DFT results

With HSE, we obtain for elpasolite Cs$_{2}$NaLuF$_{6}$ a unit-cell volume of 746.3 Å³ and a number of formula units Z of 4.

With r²SCAN, we obtain for HfAuZn (P63/mmc) a unit-cell volume (Z = 2) of 107.3 Å³ and a volume per atom of 17.89 Å³.